gallium phosphide (GaP₃) [#166]; GFN1-xTB (tight binding); volume of the conventional unit cell (hexagonal axes): 423.7 Å³; number of atoms in the cell: 24
lithium magnesium vanadium oxide (LiMg₃V₃O₇) [#146]; r2SCAN; cell volume V (hexagonal axes, 42 atoms): 388.5 Å³; volume per atom: 9.250 Å³
titanium arsenide (TiAs₄) [#65]; rVV10; cell volume V: 210.2 Å³; number of atoms in the cell: 10; volume per atom: 21.02 Å³
Hf2NbMn3 [P21/m]; r2SCAN; unit cell volume (12 atoms): 185.8 Å³
intermetallic Nb₅Ru [#65]; HISS; unit cell volume (Z = 2): 202.8 Å³
intermetallic Sc₃PdNi₂ [#123]; r2SCAN; volume of the conventional unit cell (Z = 1): 98.05 Å³
potassium cadmium oxide (K₃CdO) [#8]; r²SCAN+rVV10; unit cell volume: 650.8 Å³; number of formula units Z: 4; volume per atom: 32.54 Å³
HfTaC2 [R-3m]; r2SCAN; conventional cell volume (hexagonal axes, Z = 3): 140.6 Å³
CdClF [P4/nmm]; r²SCAN+rVV10; volume of the unit cell (6 atoms): 98.58 Å³
sodium copper oxide (Na₂CuO₂) [#71]; r2SCAN; cell volume V: 188.4 Å³; number of formula units Z: 2; volume per atom: 18.84 Å³
Fe3As2P4 [Pnnm]; r2SCAN; conventional cell volume (Z = 2): 240.8 Å³
RbKFeF4 [P4/mmm]; PBE+U; unit cell volume (Z = 2): 245.4 Å³
p-chloranil (C₆Cl₄O₂); HSE06+D3; unit cell volume (Z = 2): 425.9 Å³
ZrS [P4/nmm]; r2SCAN; unit-cell volume: 71.87 Å³; number of formula units Z: 2
BeCdSn2SbAs3 [Cm]; PET-OMat-S (machine-learned potential); unit-cell volume: 437.5 Å³; number of atoms in the cell: 16
GeNb₂Te₄ [#14]; r²SCAN+rVV10; cell volume (Z = 2): 372.0 Å³
hafnium zirconium ruthenium sulfide (Hf₅ZrRuS) [#1]; PET-OMat-S (machine-learned potential); unit cell volume (Z = 1): 164.3 Å³
intermetallic Co₄ZnIn₃ [#123]; AM05; cell volume: 109.3 Å³; number of atoms in the cell: 8
magnesium nickel iron oxide (Mg₃₀NiFeO₃₂) [#123]; r²SCAN+U; unit cell volume (64 atoms): 596.5 Å³
Pt [Fm-3m]; rSCAN; volume of the unit cell (4 atoms): 61.35 Å³; volume per atom: 15.34 Å³
intermetallic VCr₂Pd₉ [#123]; r2SCAN; conventional cell volume: 176.5 Å³; number of formula units Z: 1
intermetallic MnNi₂Ga₃ [#164]; r2SCAN; volume of the unit cell: 76.80 Å³; number of formula units Z: 1
iridium nickel silicide (IrNi₂Si₄) [#166]; HSE06; unit cell volume (hexagonal axes, Z = 3): 281.3 Å³
scandium indium aluminum nitride (Sc₃InAl₂N₆) [#164]; LDA; unit-cell volume (Z = 1): 122.0 Å³
GeSiO₄ [#164]; MACE-MPA-0 (machine-learned potential); volume of the unit cell: 230.1 Å³; number of formula units Z: 2
V₃HgMg₄P₁₆O₄₈ [#2]; r²SCAN+U; volume of the unit cell: 887.8 Å³; number of formula units Z: 1; volume per atom: 12.33 Å³
Ga₃BN₃As [#156]; r²SCAN+SOC; unit cell volume: 96.25 Å³; number of formula units Z: 1
Al₂In₄N₃P₃ [#21]; MACE-MPA-0 (machine-learned potential); cell volume (Z = 2): 438.6 Å³
TiNb2In [P42/mmc]; PBEsol; cell volume V: 143.7 Å³; number of formula units Z: 2; volume per atom: 17.96 Å³
K2ZnV2O7 [P-421m]; r²SCAN+U; unit-cell volume: 397.0 Å³; number of formula units Z: 2
PtSi [P4/nmm]; r2SCAN; cell volume V (4 atoms): 58.08 Å³
Nb₃SiC [#63]; PBEsol; unit cell volume: 281.9 Å³; number of atoms in the cell: 20; volume per atom: 14.09 Å³